Computed values

Formula & Symmetry & Case & Functional & Remark & Result & observed \\
\hline
chromium dioxide (CrO2) & Pnma & - & r²SCAN & - & shear modulus 67 GPa; Young's modulus 172 GPa & - \\
orthorhombic silicon disulfide (110) surface & - & S termination above S and 2 Si & r²SCAN+rVV10 & - & outer atoms move out from slab middle (S) 0.05 Å & - \\
HfMn6Sn6 & P6/mmm & - & r²SCAN & - & formation energy -0.10 eV/atom & - \\
PbSn4HgSe6 & P2/m & - & PET-OMat-S (machine-learned potential) & - & bulk modulus 46 GPa & - \\
MgAs2O6 & C2/m & on the lattice of MgV2O6 & N12 & - & mean electronic relative permittivity 3.469; long-wavelength refractive index (mean over directions) 1.862 & - \\
Hf3NbZn2 & P4/mmm & - & r²SCAN & - & quadrupole coupling size (Zn) 2.45 MHz; highest NQR line (Zn) 0.734 MHz & - \\
Tl2Ru2O7 pyrochlore & - & - & r²SCAN & - & electrons per atom (filled shells, O 2p) 4.8; band centre from the valence band top (filled shells, O 2p) -4.30 eV & - \\
Na3PbIn3I8 & R-3m & - & r²SCAN+rVV10 & - & electrons per atom (filled shells, Pb 6s) 2.0; band centre from the valence band top (filled shells, Pb 6s) -7.61 eV; electrons per atom (filled shells, Pb 6p) 1.6; electrons per atom (filled shells, In 5s) 2.0; band centre from the valence band top (filled shells, In 5s) -2.88 eV; electrons per atom (filled shells, In 5p) 1.0 & - \\
BaCoRuO6 & P312 & - & r²SCAN + SOC & - & orbital moments (spins along c, Co) 0.042 μB; orbital moments (spins along c, Ru) -0.026 μB; orbital moments (spins along [1 −1 0], Co) 0.019 μB; orbital moments (spins along [1 −1 0], Ru) -0.031 μB & - \\
NiIr3 & P4/mmm & - & r²SCAN & - & unscreened plasma energy of free electrons 7.64 eV; least unscreened plasma energy over polarisations 7.18 eV; plasmonic quality −ε1/ε2 at 633 nm 0.68; sunlight absorbed by an opaque piece 21 %; daylight through a 10 nm film 10 %; width of hyperbolic range 0.00 eV & - \\
C6H7N3O & C2/c & - & r²SCAN+rVV10 shifted to the HSE06 gap & - & refractive index at long wavelengths 1.83; electronic permittivity 3.37; refractive index at 589 nm 1.90; birefringence at long wavelengths 0.266; birefringence at 589 nm 0.320; Abbe number 15 & - \\
Ta2CrFe & Cmcm & - & r²SCAN & - & permittivity at 633 nm (ε1) 2.8; permittivity at 633 nm (ε2) 32 & - \\
beta-Cs2I4O11 & - & strontium at the cesium position, site 4e at 0.37 0.25 0.43, in equilibrium with the phases into which the crystal would decompose & r²SCAN with HSE06 band edges & - & formation energy with Fermi level in mid gap 1.94 eV & - \\
tetragonal CuInS2(110) covered by cubic CdSe(110) & - & - & r²SCAN+rVV10 with HSE06 band edges & - & valence offset (film less substrate) -0.50 eV; conduction offset (film less substrate) -0.29 eV & - \\
CdSb2S3Br2 & C2/m & - & r²SCAN+rVV10 & - & mean Bader basin volume (Cd) 16.7 Å³; mean Bader basin volume (Sb) 22.9 Å³; mean Bader basin volume (S) 27.0 Å³; mean Bader basin volume (Br) 33.7 Å³ & - \\
calcia (CaO) & Pm-3m & - & r²SCAN & - & strongest infrared line 153 cm-1; strongest infrared line's intensity 1612 km/mol; total infrared intensity 1612 km/mol; highest polar longitudinal frequency 540 cm-1 & CaO (Fm-3m): zone-centre LO phonon = 585 cm⁻¹ \\
LaCuZnP2 & P3m1 & - & r²SCAN + SOC & The undoped crystal's own electrons and holes change the coefficient by 10 μV/K or more up to 10¹⁸ per cm³ at 300 K, up to 10¹⁹ at 600 K and up to 10²⁰ at 900 K, and the second set's often at heavier doping and lower temperature too. Those values, of which some even have their sign reversed, hang on the gap, and on giving electrons and holes the same relaxation time. r2SCAN usually makes a gap too narrow. HSE06 gives these bands a gap of 0.48 eV & undoped conductivity over relaxation time (300 K) 0.023 ×10¹⁸ per Ω m s; undoped conductivity over relaxation time (600 K) 0.72 ×10¹⁸ per Ω m s; undoped conductivity over relaxation time (900 K) 2.8 ×10¹⁸ per Ω m s & - \\
Ni5B2P & I4/mcm & - & r²SCAN & - & interband ε2 (3 eV) 11; interband ε2 (5 eV) 7.6 & - \\
CaVO3 & P-1 & - & r²SCAN+U & - & shear modulus 58.3 GPa; Young's modulus 153 GPa; Poisson ratio 0.31; density 3.88 g/cm³; hydrostatic bulk modulus 134 GPa; universal anisotropy index 0.86 & CaVO3 (perovskite type, Pnma): density = 4.291 g/cm³ (X-ray cell volume) \\
Ca2Fe(BO3)2 & P-1 & - & r²SCAN+U & - & field gradient Vzz (B) 2.68 ×10²¹ V/m²; field gradient's asymmetry (B) 0.12; quadrupole coupling size (B) 2.63 MHz; highest NQR line (B) 1.32 MHz & - \\
La2AgSb4 & P-4m2 & 121Sb Mössbauer spectrum & r²SCAN+rVV10 & - & mean isomer shift against InSb -0.40 mm/s & - \\
Sr6ScGa(BO3)6 & R-3 & - & r²SCANh & - & magnetic moment 0.00 μB/atom & - \\
BaIrZn2Ga & P4/mmm & - & r²SCAN & - & elastic constant (C11) 208 GPa; elastic constant (C12) 11.5 GPa; elastic constant (C13) 10.6 GPa; elastic constant (C33) 254 GPa; elastic constant (C44) 14.1 GPa; elastic constant (C66) 17.4 GPa & - \\
Pt3Tl2 & P6_3/mmc & - & r²SCAN & - & elastic constant (C11) 238 GPa; elastic constant (C12) 117 GPa; elastic constant (C13) 71.4 GPa; elastic constant (C33) 185 GPa; elastic constant (C44) 32.4 GPa & - \\
gamma-tungstic oxide & - & free carriers (electrons) & r²SCAN + SOC & - & Seebeck coefficient at 900 K (doping 1e+18 per cm³) -651 μV/K; Seebeck coefficient at 900 K (doping 1e+19 per cm³) -452 μV/K; Seebeck coefficient at 900 K (doping 1e+20 per cm³) -256 μV/K; Seebeck coefficient at 900 K (doping 1e+21 per cm³) -87 μV/K & - \\
KMnHP3O10 & C2/c & - & r²SCAN+U shifted to the HSE06 gap & - & refractive index at long wavelengths 1.60; electronic permittivity 2.56; refractive index at 589 nm 1.63; birefringence at long wavelengths 0.108; birefringence at 589 nm 0.141; onset of direct absorption at 1 per μm 3.02 eV & - \\
Mn2Nb2O7 & C2/m & - & r²SCAN+U & - & shear modulus 30.9 GPa; Young's modulus 84.4 GPa; Poisson ratio 0.36; density 4.32 g/cm³; hydrostatic bulk modulus 92.6 GPa; universal anisotropy index 0.96 & - \\
Tl3TaS4 & I-43m & - & HSEsol & - & calculated band gap 3.14 eV & band gap = 2.6 eV \\
HfZr2N3 & P-6m2 & - & r²SCAN & - & density of states within about 0.4 eV of the Fermi level 0.237 states/eV per atom & - \\
NiPd2Bi4 & C2/m & - & r²SCAN & - & field gradient Vzz (Ni) -2.68 ×10²¹ V/m²; field gradient's asymmetry (Ni) 0.45; quadrupole coupling size (Ni) 10.5 MHz; highest NQR line (Ni) 5.43 MHz; field gradient Vzz (Pd) -3.09 ×10²¹ V/m²; field gradient's asymmetry (Pd) 0.06 & - \\
cubic InSb(100) contacted by tetragonal ZrAl3(001) & - & - & r²SCAN+rVV10 with HSE06 band edges & this method failed a lab check: a barrier's change between two metals on one substrate & electron barrier 0.07 eV; hole barrier 0.02 eV & - \\
LaSeS & P21/c & - & r²SCAN & - & bulk over shear modulus 1.75; longitudinal sound speed 4.69 km/s; transverse sound speed 2.67 km/s; mean sound speed 2.97 km/s; Debye temperature 304 K; minimum lattice thermal conductivity 0.66 W/(m K) & - \\